According to r2SCAN with HSE06 band edges, Sm incorporated on the Sc sublattice in Sc₃GaO₆ (scandium gallium oxide) (R-3) has a non-4f unpaired-electron count for net charge +1 of 1 and a non-4f unpaired-electron count for net charge 0 of 0.00.
According to r2SCAN with HSE06 band edges, Ta on Nd's site in Sr2NdTaO6 (P21/c) has a non-4f unpaired-electron count for net charge +2 of 0.00, a non-4f unpaired-electron count for net charge +1 of 1 and a non-4f unpaired-electron count for net charge -1 of 3.
According to r2SCAN with HSE06 band edges, an erbium vacancy defect (v(Er)) in ScEr₃K₄O₈ (R3̄m) has a non-4f unpaired-electron count for net charge -2 of 1 and a non-4f unpaired-electron count for net charge -3 of 0.00.
At the r2SCAN with HSE06 band edges level, gadolinium on the indium site (Gd(In)) in In₆TeO₁₂ (R3̄) shows a non-4f unpaired-electron count for net charge +1 of 1 and a non-4f unpaired-electron count for net charge 0 of 0.00.
At the r2SCAN with HSE06 band edges level, promethium on the lanthanum site (Pm(La)) in BiLaO₄ (C2/c) shows a non-4f unpaired-electron count for net charge +4 of 0.00, a non-4f unpaired-electron count for net charge +3 of 1, a non-4f unpaired-electron count for net charge +2 of 0.00 and a non-4f unpaired-electron count for net charge 0 of 0.00.
At the r2SCAN with HSE06 band edges level, a terbium dopant on a lead site in tetragonal lead titanate (remark: further charges may be stable) shows a non-4f unpaired-electron count for net charge +1 of 0.00 and a non-4f unpaired-electron count for net charge 0 of 1.
At the r2SCAN with HSE06 band edges level, a sodium-on-praseodymium antisite defect (Na(Pr)) in PrNaO₂ (I4₁/amd) (remark: further charges may be stable) shows a non-4f unpaired-electron count for net charge 0 of 0.00, a non-4f unpaired-electron count for net charge -1 of 1 and a non-4f unpaired-electron count for net charge -2 of 0.00.
At the r2SCAN with HSE06 band edges level, dysprosium on the barium site (Dy(Ba)) in MoMgBa₂O₆ (Fm3̄m) (remark: further charges may be stable) shows a non-4f unpaired-electron count for net charge +1 of 0.00 and a non-4f unpaired-electron count for net charge 0 of 1.